## cubic Au in Fm-3m
DFT-PBE results
unit cell volume (4 atoms): 72.86 Å³
volume per atom: 18.21 Å³

## spinel MgSc2Se4 in Fd-3m
r2SCAN+rVV10 results
unit cell volume: 1380 Å³
number of formula units Z: 8
volume per atom: 24.65 Å³

## orthorhombic ZnHfO3 (zinc hafnium oxide) in Pnma
MACE-MPA-0 (machine-learned potential) results
unit cell volume (20 atoms): 231.3 Å³
volume per atom: 11.57 Å³

## hexagonal Ni2Ge (nickel germanide) in P-62m
hybrid DFT (HSE06) results
remark: doubtful: it relaxed to a cell whose proportions differ from the given one's by over 8%
unit cell volume (Z = 3): 105.7 Å³

## Na4TiSiF12 in R-3m
DFT-PBEsol results
unit cell volume (hexagonal axes, Z = 3): 676.8 Å³
volume per atom: 12.53 Å³

## rhombohedral NaInO2 (sodium indium oxide) in R-3m
DFT (r2SCAN) results
unit cell volume (hexagonal axes, Z = 3): 148.4 Å³

## trigonal Al2Si2P3Br3 in P31m
HSE06+D3 results
unit cell volume (Z = 1): 276.8 Å³

## trigonal ZrSnPt3Se10 (zirconium tin platinum selenide) in P3m1
DFT (LDA) results
unit cell volume (Z = 1): 318.8 Å³